At the r2SCAN level, Fe3Co4Si (space group Cmmm) shows a unit cell volume of 179.5 Å³, a number of formula units Z of 2 and a volume per atom of 11.22 Å³.